Q: What does r²SCAN+rVV10 give for Nb₆C₅ (021) [C2/m]/AgGaSe₂ (101) [I4̄2d]?
A: The shortest nearest-neighbor distance across the interface is 1.97 angstrom and the potential step due to the interface dipole is -1.11 eV.

Q: What does r²SCAN+rVV10 give for F-43m CuI(100) on I-42d MgSiAs2(001), fit 2?
A: The distance between the closest film and substrate atoms is 2.30 angstrom.

Q: What does r²SCAN+rVV10 give for NiSi (111) [Pnma]/ZnSnSb₂ (110) [I4̄2d]?
A: The shortest nearest-neighbor distance across the interface is 2.42 angstrom and the potential step due to the interface dipole is -0.0145 eV.

Task: estimate the r²SCAN+rVV10 result for Ir₂Si (010) [Pnma]/AlN (112̄0) [P6₃mc].
Answer: shortest nearest-neighbor distance across the interface 1.78 angstrom and potential step due to the interface dipole 1.13 eV

Task: estimate the r²SCAN+rVV10 result for W₂B (101) [I4/mcm]/In₂Si₂O₇ (010) [C2/m].
Answer: shortest nearest-neighbor distance across the interface 1.92 angstrom and potential step due to the interface dipole 0.20 eV

Task: estimate the r²SCAN+rVV10 result for I41/amd Mo2N(001) on P212121 BeO2H2(011).
Answer: shortest nearest-neighbor distance across the interface 1.88 angstrom and potential step due to the interface dipole 1.03 eV

Task: estimate the r²SCAN+rVV10 result for SiO₂ (101̄0) [P3₂21]/BeTe (110) [F4̄3m].
Answer: shortest nearest-neighbor distance across the interface 1.46 angstrom

Task: estimate the r²SCAN+rVV10 result for Zr (0001) [P6₃/mmc]/Li₃As (0001) [P6₃/mmc].
Answer: shortest nearest-neighbor distance across the interface 2.67 angstrom and potential step due to the interface dipole 2.55 eV

Q: What does r²SCAN+rVV10 give for Pd (111) [Fm3̄m]/BaNiO₃ (101̄0) [P6₃/mmc]?
A: The shortest nearest-neighbor distance across the interface is 2.11 angstrom and the potential step due to the interface dipole is 2.39 eV.

Task: estimate the r²SCAN+rVV10 result for RuO₂ (100) [P4₂/mnm]/Co₂FeAl (110) [Fm3̄m].
Answer: shortest nearest-neighbor distance across the interface 1.82 angstrom

Q: What does r²SCAN+rVV10 give for CoPt (001) [P4/mmm]/K₂HgO₂ (001) [I4/mmm]?
A: The shortest nearest-neighbor distance across the interface is 3.62 angstrom and the potential step due to the interface dipole is 2.18 eV.

Q: What does r²SCAN+rVV10 give for Ta₆S (001) [C2/c]/Y₃GaO₆ (110) [Cmc2₁]?
A: The shortest nearest-neighbor distance across the interface is 2.01 angstrom and the potential step due to the interface dipole is 1.43 eV.

Q: What does r²SCAN+rVV10 give for ThP (100) [Fm3̄m]/CuAlO₂ (011̄2) [R3̄m]?
A: The shortest nearest-neighbor distance across the interface is 2.16 angstrom and the potential step due to the interface dipole is -0.41 eV.

Q: What does r²SCAN+rVV10 give for Fd-3m C(111) on P63mc ZnS(0001)B [4H polytype], fit 2?
A: The shortest nearest-neighbor distance across the interface is 1.84 angstrom.

Q: What does r²SCAN+rVV10 give for PrH₂ (111) [Fm3̄m]/KNdTe₂ (101̄4) [R3̄m]?
A: The shortest nearest-neighbor distance across the interface is 2.40 angstrom and the potential step due to the interface dipole is -0.318 eV.

Q: What does r²SCAN+rVV10 give for TiAlN₂ (001) [P4/mmm] [rock salt (100)]/HfZrO₄ (110) [P1̄] [baddeleyite (110)]?
A: The shortest nearest-neighbor distance across the interface is 1.81 angstrom and the potential step due to the interface dipole is 0.21 eV.